Ca3Cu3Ga8 (Immm) by r2SCAN with the coupling to phonons → linear specific heat coefficient γ_el (r2SCAN, incl. any SOC correction) 10.53 mJ/(mol K²)
Ti5Al4MgN10 (P3m1), spin-orbit: if heavy by r2SCAN with the coupling to phonons → linear specific heat coefficient γ_el (r2SCAN, incl. any SOC correction) 24.09 mJ/(mol K²)
Hf6ScN8 (Fm-3m) by Eliashberg theory (on r2SCAN's linear response, with PBEsol's spin-orbit correction) → linear specific heat coefficient γ_el (r2SCAN, incl. any SOC correction) 6.60 mJ/(mol K²), anisotropic Eliashberg T_c (r2SCAN, with any spin-orbit correction) 1.2 K, λ 0.41, superconducting T_c within the isotropic approximation to Eliashberg theory 0.6 K, r2SCAN London penetration depth λ_L in the clean limit, including any SOC correction 43 nm, ξ_0 (clean limit, r2SCAN + any SOC correction) 1540 nm
Sn3ZnRb (Cmcm) by Eliashberg theory (on r2SCAN's linear response, with PBEsol's spin-orbit correction) → linear specific heat coefficient γ_el (r2SCAN, incl. any SOC correction) 5.02 mJ/(mol K²), anisotropic Eliashberg T_c (r2SCAN, with any spin-orbit correction) 0.5 K, λ 0.47, superconducting T_c within the isotropic approximation to Eliashberg theory 0.5 K, r2SCAN London penetration depth λ_L in the clean limit, including any SOC correction 48 nm, ξ_0 (clean limit, r2SCAN + any SOC correction) 1963 nm
Rh6La2B (Fm-3m) by r2SCAN with the coupling to phonons → linear specific heat coefficient γ_el (r2SCAN, incl. any SOC correction) 22.93 mJ/(mol K²)
Ag4Cs7 (C2/m), spin-orbit: if heavy by r2SCAN with the coupling to phonons (remark: relaxed again to a volume 9% larger than its try's) → linear specific heat coefficient γ_el (r2SCAN, incl. any SOC correction) 21.50 mJ/(mol K²)
ZrCu4Si2 (P42/mnm) by r2SCAN with the coupling to phonons → linear specific heat coefficient γ_el (r2SCAN, incl. any SOC correction) 6.53 mJ/(mol K²)
V2CP MAX phase (P63/mmc), spin-orbit: if heavy by r2SCAN with the coupling to phonons → linear specific heat coefficient γ_el (r2SCAN, incl. any SOC correction) 5.10 mJ/(mol K²)